Simulation summary

[r2SCAN] CaNi8In3 [R3m]: calcium electric field gradient (V_zz) = -0.46 ×10²¹ V/m², asymmetry parameter of the electric field gradient at Ca = 0.00, absolute value of the nuclear quadrupole coupling constant of calcium = 0.450 MHz, maximum calcium nuclear quadrupole resonance (NQR) frequency = 0.096 MHz
[PBEsol] Al3InP2Sb2 [No. 115], in the InGa3P2Sb2 lattice: lowest optical phonon frequency at Γ (imaginary shown as negative) = 52.88 cm⁻¹
[r2SCAN with spin–orbit coupling] BiSbTe [Pnma] (remark: The undoped crystal's own electrons and holes change the coefficient by 10 μV/K or more up to 10²⁰ per cm³ at 300 K, up to 10²⁰ at 600 K and up to 10²¹ at 900 K, and the second set's often at heavier doping and lower temperature too. Those values, of which some even have their sign reversed, hang on the overlap, and on giving electrons and holes the same relaxation time. r2SCAN can close a real gap. HSE06 gives these bands no gap): thermoelectric power of the undoped crystal parallel to the c axis at 300 K = 46 uV/K, thermoelectric power of the undoped crystal parallel to the c axis at 600 K = 46 uV/K, thermoelectric power of the undoped crystal parallel to the c axis at 900 K = 29 uV/K
[PBEsol] Al2CuRh [No. 123]: lowest optical phonon frequency at Γ (imaginary shown as negative) = 92.87 cm⁻¹, basal-plane ρ_e-ph at 300 K = 12.08 μΩ·cm, phonon contribution to the c-axis resistivity at 300 K = 17.44 μΩ·cm, electron-phonon coupling constant λ = 0.499, electronic MFP λ_e (T = 300 K) = 9.093 nm
[r2SCAN+rVV10] La6GeAs2Se3 [No. 12]: absorptive part of the interband relative permittivity at 0.5 eV = 1.4, absorptive part of the interband relative permittivity at 0.75 eV = 0.83, absorptive part of the interband relative permittivity at 1 eV = 1.3, absorptive part of the interband relative permittivity at 1.25 eV = 3.3, absorptive part of the interband relative permittivity at 1.5 eV = 4.7, absorptive part of the interband relative permittivity at 2 eV = 4.3
[r2SCAN+U+rVV10] CoCuRbBr5 [No. 15]: hull distance = 45 meV atom⁻¹, volumetric mass density = 4.24 g/cm³
[r2SCAN] ZnRu2Hf [No. 123]: hafnium electric field gradient (V_zz) = -1.90 ×10²¹ V/m², asymmetry parameter of the electric field gradient at Hf = 0.00, absolute value of the nuclear quadrupole coupling constant of hafnium = 155 MHz, maximum hafnium nuclear quadrupole resonance (NQR) frequency = 33.2 MHz, ruthenium electric field gradient (V_zz) = -5.51 ×10²¹ V/m², asymmetry parameter of the electric field gradient at Ru = 0.67
[r2SCAN] ZnAuSc2 [No. 123]: theoretical band gap with SOC = 0.00 eV
[r2SCAN] CsTl2InBr4 [P2/m] (remark: without LO-TO splitting): highest phonon wavenumber at q = 0 (without LO–TO splitting) = 100 cm⁻¹
[r2SCAN] BaMgO2 [P3121], at 600 K: lattice contribution to the thermal conductivity parallel to a = 2.3 W/mK, phonon thermal conductivity along b = 2.3 W/mK, κ_ph ∥ c = 2.4 W/mK
[r2SCAN+U] Mo16YO44 [No. 1], neutral vacant Y site (Va_{Y}), Y-rich regime (remark: Another defect let the crystal relax to a form that is 6 meV per atom lower, so the crystal is unstable at 0 K, and these numbers are for the undistorted form): variation of the total magnetic moment = 3 μB
[r2SCAN] GaMg3Ba4 [No. 123]: absorptive part of the interband relative permittivity at 0.5 eV = 62, absorptive part of the interband relative permittivity at 0.75 eV = 43, absorptive part of the interband relative permittivity at 1 eV = 20, absorptive part of the interband relative permittivity at 1.25 eV = 15, absorptive part of the interband relative permittivity at 1.5 eV = 12, absorptive part of the interband relative permittivity at 2 eV = 13
[r2SCAN] CoFe [No. 227], temp. 600 K (remark: metallic, and in good metals electrons carry most of the heat; by PBEsol, their part is 270 W/(m K) at 300 K; the lattice part leaves out scattering by electrons, so may be too high): phononic part of the thermal conductivity = 29 W/mK, monoisotopic lattice thermal conductivity = 29 W/mK, phonon thermal conductivity κ_ph in grains of size 100 nm = 23 W/mK, lattice contribution to the thermal diffusivity = 8.1 mm²/s, isochoric volumetric heat capacity = 3.56 MJ/(m³ K), heat-capacity-weighted anharmonic phonon linewidth as a percentage of frequency = 0.63
[r2SCAN+rVV10] Te2Se, sheet, two layers, turned 180°, Te over Te: theoretical energy gap = 0.47 eV
[r2SCAN] CrPd6Cu5 [Cmmm]: distance between the nearest palladium and copper atoms = 2.58 Å, distance between the nearest chromium and palladium atoms = 2.60 Å
[HSE06] beta-gallium(III) oxide, vacant O site (Va_{O}): transition level ε(2+/0) measured from the VBM = 2.75 eV, transition level ε(2+/0) measured down from the CBM = 1.43 eV